Within r²SCAN+U, pyrophanite (TiMnO3) is found to have an energy lowering from the most stable collinear to a spiral spin structure of 0.0 meV per magnetic atom, a twist rate of the spin spiral of 0 ° per nm, a canting angle from collinear alignment of the spin spiral's closest spins that rotate relative to each other of 0.00 degrees and a proportion of the spin-twist energy penalty cancelled by competing interactions of 5 %.